Computed values

Formula	Symmetry	Case	Functional	Remark	Result
B2 FeCo	Pm-3m	dilute-limit Au incorporation	DFT (r2SCAN)	it replaces Fe	solution enthalpy at the solid solubility limit 0.97 eV; solute relaxation volume 5.5 Å³ per solute atom
Hg2W3MoSe8	P-3m1	-	r2SCAN+rVV10	-	net magnetic moment μ 0.00 Bohr magnetons per atom
Y2ScTe4	C2/m	-	r2SCAN+rVV10	-	atomic volume 31.6 Å^3/atom
BaCu2S3	Immm	-	DFT (r2SCAN)	-	λ at the reflectance dip 430 nm; reflectance at the dip minimum 14 %
Ca2MnWN4	Pmn21	-	DFT (r2SCAN)	-	antiferromagnetic-to-paramagnetic transition temperature 87 K; MFA critical temperature Tc 176 K; Weiss constant θ -272 K; spin-wave bandwidth 23 meV
NaGaH4	Cmcm	-	DFT (r2SCAN)	-	principal EFG component Vzz at the Na site -0.24 ×10²¹ V/m²; quadrupole asymmetry parameter for sodium 0.78; Na quadrupolar coupling magnitude 0.592 MHz; max. NQR freq. (Na) 0.325 MHz; principal EFG component Vzz at the Ga site 1.45 ×10²¹ V/m²; quadrupole asymmetry parameter for gallium 0.79
Li13In3	Fd-3m	-	DFT (r2SCAN)	-	unscreened Drude plasma energy 2.33 eV; lowest bulk plasmon energy 10.30 eV; quasi-static Q_LSPR (−ε1/ε2) at 633 nm 2.6; solar absorptivity of the opaque material 26 %; visible light transmittance of a 10 nm film 54 %; mean imaginary part of the interband dielectric function from 800 to 2500 nm 69
Ca3Ni2P3	Cmcm	-	DFT (r2SCAN)	-	ρλ along the worst axis 152 ×10⁻¹⁶ Ω m²
YPdSn2	P4/nmm	-	DFT (r2SCAN)	-	principal EFG component Vzz at the Y site -0.69 ×10²¹ V/m²; quadrupole asymmetry parameter for yttrium 0.00; principal EFG component Vzz at the Pd site 0.34 ×10²¹ V/m²; quadrupole asymmetry parameter for palladium 0.00; Pd quadrupolar coupling magnitude 5.44 MHz; max. NQR freq. (Pd) 1.63 MHz
ZnGa7Al4	P-1	-	DFT (r2SCAN)	-	3d orbital population per Zn atom (occupied states) 9.9; centroid of the occupied Zn 3d PDOS (EF = 0) -7.88 eV; 4s orbital population per Ga atom (occupied states) 1.2; centroid of the occupied Ga 4s PDOS (EF = 0) -5.54 eV; 4p orbital population per Ga atom (occupied states) 2.0; centroid of the occupied Ga 4p PDOS (EF = 0) -4.56 eV
TcGe2	I4/mmm	-	DFT (PBEsol)	-	formation energy per atom -0.13 eV per atom
MgCu2GeSe3Te	Cm	-	SevenNet-l3i5 (machine-learned potential)	-	softest optical mode frequency at q = 0 (negative if unstable) 51.13 cm⁻¹
CaBi2Ta2O9	Cmc2_1	electron transport	HSE06 + spin-orbit coupling	-	S (300 K, doping 1e+18 cm⁻³) -523 μV/K; S (300 K, doping 1e+19 cm⁻³) -326 μV/K; S (300 K, doping 1e+20 cm⁻³) -140 μV/K; S (300 K, doping 1e+21 cm⁻³) -45 μV/K
TaF5	C2/m	-	r2SCAN+rVV10	-	electron effective mass 4.60 m₀
MgAgInSn	Cm	-	DFT (r2SCAN)	-	formation energy per atom -0.04 eV per atom
HfMo2Mn	P1	-	DFT (r2SCAN)	-	atomic volume 17.1 Å^3/atom